DFT results

Compound, Symmetry, Theory, Remark, Result
K2In2Te3, "C2/m, No. 12", r2SCAN+rVV10, -, magnetic moment 0.00 μB/formula unit
NpF3, P63/mmc, r2SCAN+U, -, net magnetic moment 4.0 μB/formula unit
β-PbF2, -, r2SCAN, -, net moment 0.00 μB/formula unit
Ca2GeSbBr5, P3m1, r2SCAN+rVV10, -, total spin moment 0.00 μB per formula unit
Be4P2Te, "I-4m2, No. 119", r2SCAN+rVV10, -, total magnetic moment per formula unit 0.00 μB
ZrNiPt7, "Fmm2, No. 42", N12, another spin order may be lower, total spin moment 0.50 μB/formula unit
Zr3V2CN4, "P3m1, No. 156", HLE17, another spin order may be lower, net moment 0.74 μB/formula unit
Sr2WO4S, "Pna2_1, No. 33", r2SCAN, -, total spin moment per formula unit 0.00 μB
B19 TiAu, -, TASK, other calculations of this phase find no net moment, net magnetic moment 1.52 μB/formula unit
Cu3Au-type CrPt3, -, r2SCAN+SOC, -, net magnetic moment 3.04 μB per formula unit
PdFeZn2, P4/mmm, PBE, another spin order may be lower, net magnetic moment 2.22 μB/formula unit
LiLuTe2, "P-3m1, No. 164", r2SCAN+rVV10, -, magnetic moment per formula unit 0.00 μB
CaMo4Au2, "I4/mmm, No. 139", r2SCAN, -, net magnetic moment per formula unit 0.00 μB
Cs6Mn3Cl14, P3, r2SCANh, the magnetic order is undecided, total magnetic moment per formula unit 13.00 μB
CoNiHg2, "P4/mmm, No. 123", HISS, not the ground state, total magnetic moment 1.84 μB/formula unit
CeNp3O8, Cmmm, r2SCAN, -, net moment 9.0 μB per formula unit